compound & symmetry & theory & result \\
\hline
Zn$_2$PtCa$_8$ & C2/m & r2SCAN & electric field gradient (EFG) V$_{zz}$ at zinc nuclei -2.39 ×10²¹ V/m²; EFG asymmetry (Zn) 0.81; modulus of the zinc nuclear quadrupole coupling e²Qq/h 7.05 MHz; highest NQR transition frequency for Zn 1.92 MHz \\
InAg$_2$YO$_4$ & P-3m1 & r2SCAN & electric field gradient (EFG) V$_{zz}$ at silver nuclei -20.2 ×10²¹ V/m²; EFG asymmetry (Ag) 0.00; electric field gradient (EFG) V$_{zz}$ at yttrium nuclei 8.76 ×10²¹ V/m²; EFG asymmetry (Y) 0.00; electric field gradient (EFG) V$_{zz}$ at indium nuclei 9.79 ×10²¹ V/m²; EFG asymmetry (In) 0.00 \\